1. Hf3PdAl3Si2 (P-62m, hexagonal): r²SCAN 450 nm reflectance 49 %, 550 nm reflectance 54 %, 633 nm reflectance 52 %, 650 nm reflectance 52 %